Simulation summary

We ran r2SCAN on CrGaIr₂ in P4/mmm, no. 123 and found that its mean Bader basin volume (Ir) is 17.8 Å³, its mean Bader basin volume (Cr) is 9.3 Å³ and its mean Bader basin volume (Ga) is 9.8 Å³.
When the (110) surface of orthorhombic GeS2 in Fdd2 is calculated with r²SCAN+rVV10, the surface energy is 0.41 J/m².
We ran HSE06 on Ag₂Br₂Cl₂Pd in Cmce, no. 64 and found that its theoretical band gap is 1.98 eV.
When the PtTeSe/Mo₀.₂₅W₀.₇₅Se₂ vdW heterojunction is calculated with HSE06 with r²SCAN's spin-orbit shift, the theoretical lower sheet's gap is 1.74 eV and the theoretical upper sheet's gap is 1.13 eV.